Calculated properties

ClTaTe in P31m, No. 157
functional: r²SCAN+rVV10
calculated smallest valence-to-conduction band separation at the same k-point: 0.47 eV

antiperovskite Ni3CdC in Pm-3m
functional: DFT (r2SCAN)
unscreened plasma frequency ω_p from the r²SCAN functional: 3.54 eV
electrical resistivity of a square nanowire 8 nm wide at room temperature (r2SCAN): 115.9 μΩ-cm
Ziman resistivity ρ_e-ph at T = 77 K (r²SCAN): 18.15 μΩ-cm
relative temperature coefficient of the electron-phonon resistivity, d(ln ρ)/dT, at room temperature: 0.35 % per K
Drude relaxation time at room temperature (r2SCAN): 4.2 fs
ρ_max/ρ_min over crystal directions in r2SCAN: 1

CaSn₂ in Imma, No. 74
functional: DFT (r2SCAN)
ρ_calc: 5.35 g/cm³
energy of cohesion: 3.31 eV per atom
DOS(E_F): 0.40 per eV per atom

InMg₂O₆Sb in R3, No. 146
functional: DFT (r2SCAN)
electron effective mass for density of states calculations: 0.33 m_e
smallest principal value of the conduction-band effective mass tensor: 0.33 m_e
electron effective mass in the heaviest direction: 0.34 m_e
energy separation to the next conduction band at the CBM: 3.97 eV
valence-band DOS effective mass: 13.31 m_e
m_h* along the lightest direction: 3.01 m_e